Computed values

vdW-DF-cx gives HoSe3 (Cmcm) a sliding barrier ΔE_slide of 3.30 meV/Å^2 and a sliding energy barrier (higher value if there are two interlayer gaps) of 3.30 meV/Å^2.
r²SCAN+rVV10 predicts that ThZrTe6 (Pm) has a sliding barrier ΔE_slide of 2.99 meV/Å^2 and a sliding energy barrier (higher value if there are two interlayer gaps) of 2.99 meV/Å^2.
r²SCAN+rVV10 gives LaSiI (P-3m1) a sliding barrier ΔE_slide of 1.28 meV/Å^2 and a sliding energy barrier (higher value if there are two interlayer gaps) of 1.28 meV/Å^2.
r²SCAN+D4 gives platinum disulfide (P21/c) a sliding barrier ΔE_slide of 4.87 meV/Å^2.
r²SCAN+rVV10 predicts that titanium monochloride (R-3m) has a sliding barrier ΔE_slide of 0.97 meV/Å^2.
r²SCAN+rVV10 predicts that boron monoselenide (R3m) has a sliding barrier ΔE_slide of 1.00 meV/Å^2 and a sliding energy barrier (higher value if there are two interlayer gaps) of 1.00 meV/Å^2.
rev-vdW-DF2 predicts that TaSeS (P3m1) has a sliding barrier ΔE_slide of 1.27 meV/Å^2 and a sliding energy barrier (higher value if there are two interlayer gaps) of 1.72 meV/Å^2.
rev-vdW-DF2 gives 2H-tantalum disulfide a sliding barrier ΔE_slide of 2.52 meV/Å^2.
vdW-DF-cx predicts that 1T-palladium ditelluride has a sliding barrier ΔE_slide of 18.94 meV/Å^2.
r²SCAN+rVV10 predicts that LaSnI (C2/m) has a sliding barrier ΔE_slide of 1.06 meV/Å^2 and a sliding energy barrier (higher value if there are two interlayer gaps) of 1.06 meV/Å^2.
r²SCAN+rVV10 gives Ta2SeS2 (R3m) a sliding barrier ΔE_slide of 1.85 meV/Å^2 and a sliding energy barrier (higher value if there are two interlayer gaps) of 1.85 meV/Å^2.